DFT results

[r²SCAN+D3(BJ)] Rb₂TlCl₅ in No. 107, lattice fixed to that of Cs₂TlCl₅: onset of strong absorption (10 per μm) = 3.414 eV, reflectance at 589 nm = 7.206 %, refractive index at 589 nm = 1.734, extinction coefficient at 589 nm = 0.000, refractive index at 193 nm = 1.661, extinction coefficient at 193 nm = 0.065
[revTPSS] K₂LaYO₄ in No. 10: onset of strong absorption (10 per μm) = 4.429 eV, reflectance at 589 nm = 11.08 %, refractive index at 589 nm = 1.998, extinction coefficient at 589 nm = 0.000, refractive index at 193 nm = 2.273, extinction coefficient at 193 nm = 0.961
[rev-vdW-DF2] HgBrI in No. 36, P = 4 GPa: onset of strong absorption (10 per μm) = 1.922 eV, reflectance at 589 nm = 37.95 %, refractive index at 589 nm = 3.924, extinction coefficient at 589 nm = 1.025, refractive index at 193 nm = 1.990, extinction coefficient at 193 nm = 1.208
[DFT (PBEsol)] ZnO (zinc oxide) in No. 156, under uniaxial strain of +1.2% in the [11-20] direction: onset of strong absorption (10 per μm) = 2.521 eV, reflectance at 589 nm = 14.06 %, refractive index at 589 nm = 2.099, extinction coefficient at 589 nm = 0.407, refractive index at 193 nm = 2.061, extinction coefficient at 193 nm = 0.621 [measured: unstrained ZnO (phase not stated): refractive index = 2.01 (at 589 nm, hexagonal)]
[GW (G0W0 from r²SCAN)] TlVBr6 in F-43m: onset of strong absorption (10 per μm) = 2.185 eV, reflectance at 589 nm = 31.28 %, refractive index at 589 nm = 3.511, extinction coefficient at 589 nm = 0.293, refractive index at 193 nm = 2.254, extinction coefficient at 193 nm = 1.434
[DFT (r2SCAN)] In₅As₃S₃ in No. 25: onset of strong absorption (10 per μm) = 2.313 eV, reflectance at 589 nm = 28.12 %, refractive index at 589 nm = 3.220, extinction coefficient at 589 nm = 0.335, refractive index at 193 nm = 1.656, extinction coefficient at 193 nm = 2.087
[DFT (PBEsol)] RbC₃O₃ (rubidium rhodizonate) in No. 12, neutral Heᵢ, supercell size: 28 atoms: onset of strong absorption (10 per μm) = 1.182 eV, reflectance at 589 nm = 45.31 %, refractive index at 589 nm = 0.821, extinction coefficient at 589 nm = 1.640, refractive index at 193 nm = 1.538, extinction coefficient at 193 nm = 0.112
[CAM-B3LYP] K₂PbSnGeTe₄ in No. 8: onset of strong absorption (10 per μm) = 4.156 eV, reflectance at 589 nm = 20.87 %, refractive index at 589 nm = 2.682, extinction coefficient at 589 nm = 0.000, refractive index at 193 nm = 3.400, extinction coefficient at 193 nm = 1.890
[r²SCAN+D4] Hg₄Se₃S in No. 8: onset of strong absorption (10 per μm) = 2.560 eV, refractive index at 589 nm = 3.423, extinction coefficient at 589 nm = 0.172, refractive index at 193 nm = 1.152, extinction coefficient at 193 nm = 1.961
[DFT (LDA)] LiRhSe₂ in No. 166: onset of strong absorption (10 per μm) = 0.954 eV, reflectance at 589 nm = 46.38 %, refractive index at 589 nm = 3.794, extinction coefficient at 589 nm = 2.306, refractive index at 193 nm = 1.702, extinction coefficient at 193 nm = 1.926